ordered InSe0.5S0.5 (space group R3m, No. 160), ultrathin sheet, 2 layers thick; PBE+D3(BJ); cleavage energy E_cl: 0.3 J m⁻²
3R-MoS2 (space group R3m, No. 160), ultrathin sheet, 4 layers thick; DFT-LDA; cleavage energy E_cl: 0.2 J m⁻²